First-principles data

TaIrTe4 [P2/m] was studied in r²SCAN+rVV10, where its magnetic moment equals 0.00 μB/formula unit.

Within DFT (r2SCAN), MgCu6Al6 [Immm] is found to have a net magnetic moment of 0.00 μB per formula unit.

Within r²SCAN+U, Na4Cu(P3O9)2·4H2O [P-1, no. 2] is found to have a total spin moment of 1.00 μB/formula unit.

Within hybrid DFT (HSE06), Sc2(CH2O2N)(OCN)(OH)3F [P1, no. 1] is found to have a magnetic moment of 0.00 μB per formula unit.

Mo16N21 [P-62m] was studied in DFT (r2SCAN), where its magnetic moment equals 0.00 μB per formula unit.

Within rVV10, IBr2Cl5 [P1, no. 1] is found to have a magnetic moment of 0.00 μB/formula unit.

Within DFT (r2SCAN), CuSb(PO4)2 [P2_1/m, no. 11] is found to have a magnetic moment of 0.00 μB per formula unit.

Within DFT (PBEsol), VAu7 [Fm-3m] is found to have a total spin moment of 3.37 μB per formula unit.

Within DFT (r2SCAN), MnFeOs2 [Cmcm, no. 63] is found to have a magnetic moment per formula unit of 0.10 μB.

Dy6CoTe2 [Amm2, no. 38] was studied in DFT (r2SCAN) (remark: 4f moments left out), where its magnetic moment equals 0.00 μB per formula unit.

Within DFT (r2SCAN), CuPt-ordered In2SbAs is found to have a magnetic moment of 0.00 μB/formula unit.

FePd3Pt [Cm] was studied in DFT (r2SCAN) (remark: another spin order may be lower), where its net magnetisation per formula unit equals 4.64 μ_B.

Within PBE+U, La4TiV2O12 [P1] is found to have a net magnetic moment of 0.00 μB per formula unit.

AcCrO3 [Pm-3m, no. 221] was studied in DFT (r2SCAN), where its magnetic moment equals 0.00 μB per formula unit.

LiTi63 [Fmm2] was studied in DFT (r2SCAN), where its net magnetic moment equals 0.00 μB per formula unit.

thortveitite-type Cd2As2O7 was studied in DFT (r2SCAN), where its net moment equals 0.00 μB/formula unit.